DFT results

When B1 SrSe is calculated with PET-OMAD-S (machine-learned potential), the cell volume (Z = 4) is 238.0 Å³.